Q: What does r2SCAN + spin-orbit coupling give for holes in Be2GeSiAs4 (space group I-4) (remark: The undoped crystal's own electrons and holes change the coefficient by 10 μV/K or more up to 10¹⁸ per cm³ at 900 K, and the second set's often at heavier doping and lower temperature too. Those values hang on the gap, and on giving electrons and holes the same relaxation time. r2SCAN usually makes a gap too narrow. HSE06 gives these bands a gap of 1.15 eV)?
A: The maximum power factor per unit relaxation time (PF/τ) at 300 K is 8.5 ×10¹⁰ W/(m K² s), the maximum power factor per unit relaxation time (PF/τ) at 600 K is 31 ×10¹⁰ W/(m K² s) and the maximum power factor per unit relaxation time (PF/τ) at 900 K is 61 ×10¹⁰ W/(m K² s).

Q: What does PBEsol+DMFT give for NiPtOCl$_{2}$ (space group C2/c)?
A: The largest local d moment surviving at long times in the paramagnet is 1.841 μB and the max. d-shell μ$_{inst}$ is 1.885 μB.

Task: estimate the GW (G₀W₀@r2SCAN) result for CaSnTe2 (space group P4/mmm).
Answer: computed minimum direct band gap 0.62 eV, QP renormalization factor Z$_{VBM}$ 0.76, QP renormalization factor Z$_{CBM}$ 0.76, computed E$_{g}$ (with SOC) 0.35 eV and computed minimum direct band gap with spin-orbit coupling 0.35 eV

Task: estimate the r²SCAN result for Ag$_{2}$Hg$_{7}$P$_{8}$Br$_{6}$ (space group C2/m).
Answer: linear pressure coefficient of E$_{g}$ 10.4 meV/GPa, computed volumetric deformation potential of the energy gap -0.53 eV, computed derivative of the smallest direct gap with respect to ln V 0.55 eV and K 50.8 GPa

Q: What does AM05 give for Nb2W3 (space group R-3m)?
A: The density of states within about 0.2 eV of the Fermi energy is 0.500 states/eV per atom.

Task: estimate the r²SCAN result for W$_{2}$SeS$_{3}$ (space group Pm).
Answer: hole Fröhlich coupling constant 0.0082 and electron polaron coupling constant α 0.0073

Q: What does r2SCAN+rVV10 give for TiAl(101)/Zr-ended CaZrO$_{3}$(010) (orthorhombic perovskite structure)?
A: The interface spacing is 1.05 angstrom.

Task: estimate the GGA-PBEsol result for CaZrGa (space group P4/nmm).
Answer: lowest optical-branch frequency at the BZ center (negative for an imaginary mode) 108.6 cm-1, phonon contribution to the basal-plane electrical resistivity at 300 K 37.84 μΩ cm, c-axis electron-phonon resistivity at 300 K 247.8 μΩ cm, λ 0.443 and 300 K electron mean free path 3.737 nm

Task: estimate the r²SCAN result for MgBe2Se3 (space group Cc) (at 600 K).
Answer: third- to second-order force ratio F$_{3}$/F$_{2}$ in percent at classical thermal displacements 25, Γ$_{4ph}$ as a percentage of Γ$_{total}$ for heat-carrying phonons 13 and coherence contribution to lattice thermal conductivity in percent 3

Task: estimate the HSE result for Ge substituting for Si in orthorhombic Ba2SiO4 (space group Pnma) (1 in 4).
Answer: energy of substitution 3.86 eV

Q: What does r²SCAN give for Ba$_{2}$Pd$_{4}$In$_{3}$Sb (space group P$\bar{4}$m2)?
A: The CIE 1976 lightness is 84, the CIELAB red-green coordinate a* is -1, the color parameter b* is 20 and the metric chroma C*$_{ab}$ is 20.

In experiments on ZnIn2S4 ((III)a layered polytype, R3m), the density is 4.42 g/cm³.
Task: estimate the r2SCAN+rVV10 result for ZnIn2S4 (space group P63mc).
Answer: convex hull distance ΔE$_{hull}$ 79 meV atom⁻¹, cohesive energy of the solid 3.51 eV per atom and ρ 4.42 g cm⁻³

Task: estimate the r²SCAN result for ScNi2Au (space group P4/mmm).
Answer: unscreened Drude ħω_p 2.78 eV, lowest bare plasma energy over all polarisations 2.48 eV, lowest plasmon energy ħω_pl 6.45 eV, onset of interband transitions 0.51 eV, plasmonic figure of merit −ε′/ε″ at 633 nm 0.19 and solar absorptivity of the opaque material 38 %

Q: What does r²SCAN give for BaIr2Sb2 (space group P21/m)?
A: The Ba 5d contribution to N(E$_{F}$) in states per eV per Ba atom is 0.36, the Ir 5d contribution to N(E$_{F}$) in states per eV per Ir atom is 0.59, the Sb 5s contribution to N(E$_{F}$) in states per eV per Sb atom is 0.031 and the Sb 5p contribution to N(E$_{F}$) in states per eV per Sb atom is 0.34.

Task: estimate the HSE03 result for a neutral ruthenium-on-tin antisite in Ru$_{2}$GeSn (space group P4/mmm) (supercell of 32 atoms).
Answer: density of states within about 0.4 eV of the Fermi energy 0.299 states/eV per atom

Task: estimate the r2SCAN+rVV10 and r2SCAN result for NbSbF$_{10}$ (space group P$\bar{1}$).
Answer: Fröhlich coupling constant α for holes 21.1 and average ħω_LO 39 meV

Q: What does r²SCAN give for recoil-free γ-ray resonance absorption by antimony-121 in Y$_{6}$SbP$_{2}$Se$_{3}$ (space group C2/m)?
A: The Sb isomer shift relative to InSb is 1.65 mm/s, the e²qQ for Sb is -0.62 mm/s, the principal EFG component V$_{zz}$ at the Sb site is 1.42 ×10²¹ V/m² and the η$_{Q}$(Sb) is 0.72.

Task: estimate the PBEsol+SOC result for CdMnSi (space group P4/nmm) (remark: not the ground state).
Answer: density of states within about 0.2 eV of the Fermi energy 0.755 states/eV per atom, largest single-site spin moment (m$_{max}$) 2.232 μB and maximum magnitude of the site-projected orbital moment 0.017 μB

Task: estimate the r2SCAN+rVV10 result for Li2BaSiSe4 (space group I-42m).
Answer: average on-site harmonic force constant for lithium 33 N/m, average on-site harmonic force constant for barium 73 N/m, average on-site harmonic force constant for silicon 255 N/m and average on-site harmonic force constant for selenium 113 N/m

Q: What does r²SCAN give for CsNa(NO$_{3}$)$_{2}$ (space group C2/c)?
A: The convex hull distance ΔE$_{hull}$ is 24 meV atom⁻¹, the cohesive energy of the solid is 3.85 eV per atom and the ρ is 2.91 g cm⁻³.

Task: estimate the r2SCAN+rVV10 result for an Ar(110) (Fm$\bar{3}$m)/Al$_{2}$Ge$_{2}$O$_{7}$(110) (C2/c) junction, coincidence cell 2.
Answer: work of interfacial separation 0.100 J/m², minimum distance across the interface d$_{min}$ 3.15 angstrom and interface dipole (ID) -0.189 eV

Q: What does HSE give for a silver vacancy in AgCuGa$_{2}$Se$_{4}$ (space group I$\bar{4}$)?
A: The acceptor ionization energy (0/-) is 0.05 eV and the E$_{CBM}$ - E(0/-) is 1.26 eV.

Q: What does r2SCAN+rVV10 give for amorphous 75SiO$_{2}$·15La$_{2}$O$_{3}$·10Al$_{2}$O$_{3}$ (remark: a learned potential made the glass)?
A: The harmonic specific heat at 500 K is 0.689 J/g·K and the harmonic specific heat at 600 K is 0.727 J/g·K.

Task: estimate the r²SCAN result for Yb3Ge5 on 4H-SiC(0001).
Answer: interface energy 2.01 J/m²

Task: estimate the r²SCAN result for LiAc$_{2}$IrO$_{6}$ (space group P2$_{1}$/c).
Answer: atomic volume 12.7 Å³ per atom

Task: estimate the r²SCAN result for AgZnAl$_{2}$ (space group R$\bar{3}$m).
Answer: electron–phonon coupling constant λ 0.40, partial λ of the lowest three phonon branches relative to λ$_{tot}$ 35 %, superconducting T$_{c}$ 0.26 K, anisotropic superconducting transition temperature 0.30 K, critical temperature T$_{c}$ estimated with McMillan's equation 0.32 K and T$_{c}$^AD 0.32 K

Task: estimate the r²SCAN result for the O_Se + Se_O antisite pair in calcium selenate (CaSeO$_{4}$) (space group Cmce) (charge: 0) (remark: ends as another defect, in which an exchanged atom lies far from the site that it was given).
Answer: close anti-site pair energy 9.82 eV

Task: estimate the r²SCAN result for Bi2InO4F (space group C2/m) (remark: elastically unstable).
Answer: elastic stiffness C44 42.7 GPa, elastic stiffness C55 69.2 GPa, elastic stiffness C66 17.0 GPa, elastic stiffness C15 23.7 GPa, elastic stiffness C25 28.9 GPa and elastic stiffness C35 26.7 GPa

Task: estimate the r²SCAN result for AcAu$_{3}$Si (space group I4mm).
Answer: Ac 6d contribution to N(E$_{F}$) in states per eV per Ac atom 0.84, Ac 5f contribution to N(E$_{F}$) in states per eV per Ac atom 0.099, Au 5d contribution to N(E$_{F}$) in states per eV per Au atom 0.084 and Si 3p contribution to N(E$_{F}$) in states per eV per Si atom 0.42

Task: estimate the r2SCAN+rVV10 result for Nd3AgSiSe7 (space group P63).
Answer: ratio of bulk modulus to shear modulus 1.96, v$_{l}$ 4.12 km/s, transverse wave speed c$_{T}$ 2.27 km/s, Debye-averaged speed of sound 2.53 km/s, Debye temperature 259 K and glass limit of κ$_{lat}$ 0.57 W/mK

Q: What does r²SCAN give for Hf$_{3}$Pt$_{2}$CuZn$_{3}$ (space group P$\bar{6}$2m)?
A: The principal EFG component V$_{zz}$ at the Cu site is 2.16 ×10²¹ V/m² and the η$_{Q}$(Cu) is 0.00.

Q: What does r2SCAN+U give for BaCo$_{2}$(PO$_{4}$)$_{2}$ (space group R$\bar{3}$) (temperature: 300 K)?
A: The lattice thermal conductivity along the a axis is 4.7 W/mK, the κ$_{lat}$ (b axis) is 4.7 W/mK and the lattice thermal conductivity along the c axis is 2.0 W/mK.